AlSb(110) (F-43m)/ZnSnSb2(110) (I-42d) interface by r2SCAN+rVV10 → separation work 1.39 J m⁻², shortest interfacial contact distance 2.62 angstrom, interface dipole -0.0189 eV
RbLuS2(0001) (R-3m)/GaAs(111)B (F-43m) interface by r2SCAN+rVV10 → separation work 0.529 J m⁻², shortest interfacial contact distance 3.45 angstrom, interface dipole -2.96 eV
CsF(100) (Fm-3m)/Ge(100) (Fd-3m) interface by r2SCAN+rVV10 → separation work 0.455 J m⁻², shortest interfacial contact distance 2.45 angstrom, interface dipole -3.15 eV
F-43m CdS(110) on Pmc21 ScAlN2(010) [wurtzite (10-10)] by r2SCAN+rVV10 → separation work 1.46 J m⁻², shortest interfacial contact distance 2.16 angstrom, interface dipole 1.87 eV
Cmcm ScGe(010) on P212121 BeO2H2(011) by r2SCAN+rVV10 (remark: this method failed a lab check: work of separation) → separation work 0.74 J m⁻²
RuAl(110)/Sc2O3(110) interface by r2SCAN+rVV10 (remark: this method failed a lab check: a work of adhesion's change between two substrates) → ideal work of separation (W_sep) 1.34 J m⁻², adhesion work (no more than twice the surface energy of the metal) 1.34 J m⁻², Young's contact angle 120 °
Li3N(10-10) (P6/mmm)/Li2S(110) (Fm-3m) interface, coincidence cell 2 by r2SCAN+rVV10 → separation work 0.651 J m⁻², shortest interfacial contact distance 2.00 angstrom, interface dipole -0.379 eV
ScSb(100) (Fm-3m)/Zn2SnO4(010) (Imma) [spinel (110)] interface by r2SCAN+rVV10 (remark: this method failed a lab check: work of separation) → separation work 2.04 J m⁻²
Na(110) (Im-3m)/Co2B(110) (I4/mcm) interface, coincidence cell 3 by r2SCAN+rVV10 → separation work 1.75 J m⁻², shortest interfacial contact distance 2.80 angstrom, contact potential Vc -1.90 eV
YVO4(100) (I41/amd)/TbVO4(100) (I41/amd) interface by r2SCAN+rVV10 → separation work 1.60 J m⁻², shortest interfacial contact distance 2.29 angstrom, interface dipole -0.00201 eV
TaS2(0001) (P63/mmc)/AlTi4N3(0001) (P63/mmc) interface by r2SCAN+rVV10 → separation work 3.16 J m⁻², shortest interfacial contact distance 2.34 angstrom, contact potential Vc 1.28 eV
InPS4(100) (I-4)/ZrO2(111) (Fm-3m) interface by r2SCAN+rVV10 → separation work 0.33 J m⁻², shortest interfacial contact distance 2.03 angstrom, interface dipole 0.88 eV
Mo3Ge(100) (Pm-3n)/MgF2(110) (P42/mnm) interface by r2SCAN+rVV10 (remark: this method failed a lab check: work of separation) → separation work 0.651 J m⁻²
BaCu2Se2(001) (Pnma)/In4Sn3O12(001) (P-1) interface by r2SCAN+rVV10 → separation work 1.39 J m⁻², shortest interfacial contact distance 1.89 angstrom, interface dipole -0.45 eV
RbO(013) (Immm)/Ge(100) (Fd-3m) interface, coincidence cell 4 by r2SCAN+rVV10 → separation work 0.489 J m⁻², shortest interfacial contact distance 3.56 angstrom, interface dipole -3.80 eV
F-43m GaN(100) on Pm-3m RbCaF3(100), fit 2 by r2SCAN+rVV10 → separation work 1.99 J m⁻², shortest interfacial contact distance 2.00 angstrom, interface dipole 2.50 eV